Simulation summary

| Formula | Symmetry | Functional | Result |
|---|---|---|---|
| Hg₂SnGeAs₃P | P1, triclinic | PET-MAD-S 1.6 (machine-learned potential) | conventional cell volume 208.9 Å³; number of atoms in the cell 8; volume per atom 26.11 Å³ |
| MgCuO₂ | R3̄m, rhombohedral | PBE | cell volume V (hexagonal axes, 12 atoms) 116.5 Å³; volume per atom 9.708 Å³ |
| Ta₃Re | Immm, orthorhombic | r²SCAN | volume of the unit cell 136.2 Å³; number of atoms in the cell 8 |
| In₂O₃ (indium oxide) | P3̄m1, trigonal | PBEsol | cell volume 61.79 Å³; number of formula units Z 1 |
| V2W2Mo3 | C2/m | r²SCAN | cell volume V 211.0 Å³; number of atoms in the cell 14; volume per atom 15.07 Å³ |
| P₄S₁₄ | P1̄, triclinic | r2SCAN+D4 | unit cell volume 453.1 Å³; number of atoms in the cell 18 |
| BeCd₃Se₄ | P4̄3m, cubic | r²SCAN | cell volume (Z = 1) 204.0 Å³ |
| Cu2Zn4Si2O9 | Cmc21 | r²SCAN | cell volume V (68 atoms) 882.6 Å³ |